DFT results

formula, space group, functional, result
ThPd5Ag2, I4/mmm, r²SCAN, unit cell volume 275.5 Å³; number of atoms in the cell 16; volume per atom 17.22 Å³
layered lithium chromium oxide, -, r2SCAN+U, conventional cell volume (hexagonal axes) 104.8 Å³; number of formula units Z 3
AlB5P6, "P-62m, hexagonal", PBE+D3(BJ), cell volume V 196.1 Å³; number of formula units Z 1
BaLa3Pd, "Pm-3m, cubic", r²SCAN, unit cell volume (5 atoms) 206.3 Å³
MgHgSeTe, "R3m, rhombohedral", PBE+D3(BJ), cell volume V (hexagonal axes) 361.3 Å³; number of atoms in the cell 12
HfNb2TiN2, Pm, SevenNet-l3i5 (machine-learned potential), unit cell volume (6 atoms) 82.59 Å³; volume per atom 13.77 Å³
ThP2S6, P42/m, PBEsol, volume of the conventional unit cell (18 atoms) 471.2 Å³
Cs2LiGdCl6 elpasolite, -, PBE+U, conventional cell volume (40 atoms) 1217 Å³; volume per atom 30.43 Å³